DFT results

Q: What does PET-OMAD-S (machine-learned potential) give for Ti2TaGe6 (space group C222)?
A: The unit cell volume is 280.5 Å³ and the number of formula units Z is 2.

Q: What does DFT (PBEsol) give for ZnCuRhLa (space group R3m, #160)?
A: The volume of the conventional unit cell (hexagonal axes) is 227.2 Å³ and the number of formula units Z is 3.

Task: estimate the r2SCAN meta-GGA result for La2O2Se (space group P-3m1, #164).
Answer: unit cell volume 104.0 Å³ and number of atoms in the cell 5

Task: estimate the r2SCAN meta-GGA result for Pr2C3N6 (space group C2/m, #12).
Answer: volume of the unit cell (22 atoms) 319.7 Å³